DFT results

formula & space group & functional & plasma frequency [eV] & rms Fermi velocity [×10⁵ m/s] & resistivity times mean free path [×10⁻¹⁶ Ω m²] & lowest plasma frequency [eV] & highest plasma frequency [eV] & resistivity times mean free path along best axis [×10⁻¹⁶ Ω m²] \\
\hline
Zn$_4$Pd$_4$Hf$_3$ & No. 71 & DFT (r2SCAN) & 4.16 & 4.18 & 13.5 & 2.50 & 4.80 & 10.2 \\
CoMn$_3$P$_2$ & No. 26 & DFT (r2SCAN) & 0.41 & 1.16 & 367 & 0.31 & 0.51 & 242 \\
PuCm$_2$O$_6$ & No. 164 & r²SCAN+U & 1.20 & 1.51 & 55.2 & 0.17 & 1.47 & 37.2 \\
SnPdMg$_2$ & No. 59 & DFT (r2SCAN) & 5.18 & 9.19 & 17.7 & 4.12 & 5.98 & 13.6 \\
Ni$_2$Ti$_2$Sc & No. 127 & DFT (r2SCAN) & 2.40 & 2.04 & 18.6 & 2.39 & 2.42 & 18.0 \\
Ga$_5$Ni$_2$Hf & No. 139 & DFT (r2SCAN) & 4.55 & 6.16 & 15.3 & 3.50 & 4.99 & 12.9 \\
Al$_3$PtHf$_3$Si$_2$ & No. 189 & DFT (r2SCAN) & 3.26 & 3.24 & 18.3 & 2.60 & 3.54 & 17.2 \\
DyPd2Ge & Pnma & DFT (r2SCAN) & 2.34 & 3.49 & 34.1 & 1.92 & 2.75 & 25.2 \\
Pt$_2$Pd$_7$Sr$_3$ & No. 166 & DFT (r2SCAN) & 2.54 & 2.23 & 22.0 & 2.43 & 2.60 & 21.2 \\
InAu$_2$Ho$_2$ & No. 127 & DFT (r2SCAN) & 4.02 & 4.96 & 16.8 & 3.02 & 5.51 & 9.30 \\
InPd$_2$SrGe & No. 129 & DFT (r2SCAN) & 4.92 & 6.03 & 12.9 & 3.93 & 5.35 & 10.8 \\
ZnMgCa$_4$ & No. 123 & DFT (r2SCAN) & 4.34 & 5.24 & 14.7 & 4.11 & 4.45 & 14.3 \\